Simulation summary

With r²SCAN, we obtain for Zn₄AuAg (C2/m) a nearest-neighbour Zn–Zn distance of 2.65 Å, a dNN(Au–Zn) of 2.76 Å and a dNN(Ag–Zn) of 2.77 Å.
Calculations on TcAg₆F₁₂ (R3̄) with r²SCAN yield a dNN(Tc–F) of 1.94 Å and a dNN(Ag–F) of 2.18 Å.
With r²SCAN, we obtain for RbK₃Te₂O₆ (P321) a dNN(Te–O) of 1.86 Å, a dNN(K–O) of 2.72 Å and a dNN(Rb–O) of 2.95 Å.
With r²SCAN, we obtain for AlCu₅Pd₄ (P1̄) a dNN(Pd–Al) of 2.50 Å and a nearest-neighbour Cu–Cu distance of 2.54 Å.
Calculations on Ba₂Mn₂TiSi₂O₁₃P (P1̄) with r2SCAN+U yield a dNN(P–O) of 1.53 Å, a dNN(Si–O) of 1.61 Å, a dNN(Ti–O) of 1.75 Å, a dNN(Mn–O) of 1.98 Å and a dNN(Ba–O) of 2.58 Å.
Calculations on rhodium monoarsenide (P4/nmm) with r²SCAN yield a dNN(Rh–As) of 2.46 Å.
Calculations on Al₂RaO₄ (P6₃22) with r²SCAN yield a dNN(Al–O) of 1.75 Å and a dNN(Ra–O) of 2.96 Å.
With r2SCAN+U, we obtain for CsTl2UCl6 (R3) a dNN(U–Cl) of 2.77 Å, a dNN(Tl–Cl) of 3.14 Å and a dNN(Cs–Cl) of 3.40 Å.
With r²SCAN, we obtain for Zn₃Au₄Y₂ (Cmce) a dNN(Au–Zn) of 2.56 Å and a dNN(Y–Au) of 3.05 Å.
Calculations on Co2N (P-31m) with r²SCAN yield a dNN(Co–N) of 1.88 Å.
Calculations on YMg2Al5 (I4/mmm) with r²SCAN yield a dNN(Mg–Al) of 2.96 Å and a dNN(Y–Al) of 2.98 Å.
With r2SCAN+U, we obtain for KMnCmWO₆ (P2₁) a dNN(W–O) of 1.83 Å, a dNN(Mn–O) of 2.11 Å, a minimum Cm–O interatomic distance of 2.38 Å and a dNN(K–O) of 2.57 Å.
Calculations on Mo₂CrS₄ (C2/c) with r²SCAN yield a dNN(Mo–S) of 2.35 Å and a dNN(Cr–S) of 2.39 Å.
With r²SCAN, we obtain for CeIrGe (Pnma) a dNN(Ir–Ge) of 2.57 Å and a dNN(Ce–Ir) of 2.91 Å.
With r2SCAN+U+rVV10, we obtain for MnCo₂KCl₈ (R3̄) a dNN(Co–Cl) of 2.20 Å, a dNN(Mn–Cl) of 2.45 Å and a dNN(K–Cl) of 3.55 Å.
Calculations on C₁₅H₉Cl₂NO₃ (P1̄) with r2SCAN+rVV10 yield a dNN(C–H) of 1.08 Å, a dNN(C–O) of 1.23 Å, a dNN(O–N) of 1.23 Å, a nearest-neighbour C–C distance of 1.35 Å and a dNN(C–Cl) of 1.73 Å.
With r²SCAN, we obtain for Au₄Ag₃Cu₂ (C2/m) a dNN(Cu–Au) of 2.76 Å, a nearest-neighbour Ag–Ag distance of 2.79 Å and a dNN(Ag–Au) of 2.80 Å.
Calculations on Zr3CoB7 (Cmcm) with r²SCAN yield a nearest-neighbour B–B distance of 1.76 Å, a dNN(Co–B) of 2.21 Å and a dNN(Zr–B) of 2.47 Å.
With r²SCAN, we obtain for AlZn₂Mg₄ (R3̄m) a dNN(Mg–Zn) of 2.73 Å and a dNN(Mg–Al) of 2.89 Å.
Calculations on Ga₂In₆PdO₈ (Fm3̄m) with r²SCAN yield a dNN(Ga–O) of 1.89 Å, a dNN(In–O) of 2.27 Å and a dNN(Pd–In) of 2.53 Å.
With r2SCAN+rVV10, we obtain for InSe (Pmmn) a dNN(In–Se) of 2.56 Å.
With r2SCAN+rVV10, we obtain for VFe₂Se₄ (C2/m) a dNN(Fe–Se) of 2.45 Å and a dNN(V–Se) of 2.57 Å.
Calculations on InCuBaP₂ (C2/m) with r²SCAN yield a dNN(Cu–P) of 2.42 Å, a dNN(In–P) of 2.56 Å and a dNN(Ba–P) of 3.16 Å.
Calculations on SnTlIF₂ (P2₁/m) with r2SCAN+rVV10 yield a dNN(Sn–F) of 2.03 Å, a dNN(Tl–F) of 2.71 Å and a dNN(Tl–I) of 3.26 Å.
With r²SCAN, we obtain for YPd4In (F-43m) a nearest-neighbour Pd–Pd distance of 2.66 Å, a dNN(Pd–In) of 3.13 Å and a dNN(Y–Pd) of 3.13 Å.
Calculations on NiCe₃Si₃ (Imm2) with r²SCAN yield a dNN(Ni–Si) of 2.25 Å, a nearest-neighbour Si–Si distance of 2.46 Å, a dNN(Ce–Ni) of 2.96 Å and a dNN(Ce–Si) of 3.06 Å.
Calculations on Mg4Pd2CuAg (R-3m) with r²SCAN yield a dNN(Mg–Cu) of 2.70 Å, a dNN(Mg–Pd) of 2.71 Å and a dNN(Mg–Ag) of 2.78 Å.
Calculations on TiHfCa₂O₆ (P2₁/c) with r²SCAN yield a dNN(Ti–O) of 1.97 Å, a dNN(Hf–O) of 2.07 Å and a dNN(Ca–O) of 2.33 Å.
With r²SCAN, we obtain for Co₂Zr₄N (Fd3̄m) a dNN(Zr–N) of 2.27 Å and a dNN(Zr–Co) of 2.64 Å.
Calculations on La₄AsTe₇ (P4̄m2) with r2SCAN+rVV10 yield a dNN(As–Te) of 3.15 Å, a nearest-neighbour Te–Te distance of 3.15 Å and a dNN(La–Te) of 3.27 Å.
Calculations on scheelite calcium chromate with r²SCAN yield a dNN(Cr–O) of 1.64 Å and a dNN(Ca–O) of 2.47 Å.
Calculations on C₂H₁₀F₇N₂Ta (C2/c) with r2SCAN+rVV10 yield a dNN(N–H) of 1.03 Å, a dNN(H–C) of 1.09 Å, a dNN(H–F) of 1.74 Å and a dNN(Ta–F) of 1.91 Å.